Task: estimate the DFT-r2SCAN result for the (10-10) surface plane of HfPdGa in P-62c (outermost layer Hf, subsurface Pd2Ga2).
Answer: work function φ 4.29 eV

Task: estimate the DFT-r2SCAN result for the (210) surface of IrO2 in Pa-3.
Answer: work function φ 5.72 eV

Q: What does r2SCAN+D3(BJ) give for a sheet of SnHgSe2 (two layers, parallel, Se over Sn) (remark: doubtful)?
A: The work function φ is 4.23 eV.

Task: estimate the MS1 result for the (11-20) surface plane of Ti2GaC in R-3m (4.6 Å slab).
Answer: work function φ 3.61 eV